Simulation summary

[DFT (r2SCAN)] ScNiInAl4 (P4/mmm): unit-cell volume = 119.2 Å³, number of formula units Z = 1
[DFT (r2SCAN)] YTlSe2 (R-3m): volume of the conventional unit cell (hexagonal axes, Z = 3) = 349.8 Å³
[GAM] RhNi7 (Fm-3m): unit cell volume = 370.3 Å³, number of formula units Z = 4, volume per atom = 11.57 Å³
[DFT (r2SCAN)] Sc5Se7 (C2/m): unit cell volume (24 atoms) = 533.3 Å³, volume per atom = 22.22 Å³